Calculated properties

compound & space group & system & functional & result \\
\hline
Mg$_{3}$ZnS$_{3}$Te & #6 & - & r²SCAN+rVV10 & atomic volume 24 Å^3/atom \\
Pd$_{2}$CuSn & #51 & - & PBEsol & density of states within about 0.4 eV of the Fermi energy 0.443 states/eV per atom \\
CaSnO$_{3}$ (calcium metastannate) & #14 & 119Sn Mössbauer effect & r2SCAN & Sn IS vs. CaSnO$_{3}$ or SnO$_{2}$ 0.21 mm/s; quadrupole splitting ΔE$_{Q}$ of Sn 1.10 mm/s; V$_{zz}$ at the Sn nucleus -12.7 ×10²¹ V/m²; Sn quadrupolar asymmetry parameter η$_{Q}$ 0.49 \\
MgPTe$_{3}$ & #12 & n-type conduction & HSE06 + SOC & Seebeck coefficient (1e+18 cm⁻³ doping, 900 K) -654 uV/K; Seebeck coefficient (1e+19 cm⁻³ doping, 900 K) -457 uV/K; Seebeck coefficient (1e+20 cm⁻³ doping, 900 K) -265 uV/K; Seebeck coefficient (1e+21 cm⁻³ doping, 900 K) -103 uV/K \\
YCoGe$_{2}$ & #63 & - & r2SCAN & total e–ph coupling constant 0.41; percentage of the electron-phonon coupling constant λ from the three lowest branches 26 %; SC transition temperature (Tc) 0.30 K; anisotropic superconducting transition temperature 0.35 K; McMillan T$_{c}$ 0.35 K; T$_{c}$^AD 0.35 K \\
YPt$_{2}$B$_{2}$C (yttrium platinum borocarbide) & #139 & - & r2SCAN & ħω_p,a 5.1 eV; Drude plasma energy ħω_p in the c direction 5.6 eV \\
Y$_{5}$Ir$_{2}$Zn & #140 & - & r2SCAN & hyperbolic window width 0.00 eV; interband ε$_{2}$ averaged over 800–2500 nm 45 \\
NbVWSi$_{6}$ & #42 & - & r²SCAN-L & density of states within about 0.2 eV of the Fermi energy 0.313 states/eV per atom \\
HfCoB$_{3}$ & #63 & - & r2SCAN & V$_{zz}$ at the Hf nucleus -6.65 ×10²¹ V/m²; Hf quadrupolar asymmetry parameter η$_{Q}$ 0.84; size of the Hf NMR quadrupolar coupling C$_{Q}$ 542 MHz; maximum hafnium nuclear quadrupole resonance (NQR) frequency 107 MHz; V$_{zz}$ at the Co nucleus 2.51 ×10²¹ V/m²; Co quadrupolar asymmetry parameter η$_{Q}$ 0.73 \\
LaFe$_{5}$As$_{3}$ & #63 & - & r2SCAN & atomic volume 16 Å^3/atom \\
K$_{3}$Ti(O$_{2}$)$_{2}$F$_{3}$ & #63 & - & r2SCAN & single-crystal elastic constant C44 13.0 GPa; single-crystal elastic constant C55 19.6 GPa; single-crystal elastic constant C66 15.7 GPa \\
Sr$_{5}$As$_{3}$ & #193 & - & r²SCAN+rVV10 & d(log moment)/d(log volume) -0.10; bulk modulus under hydrostatic loading 36.0 GPa \\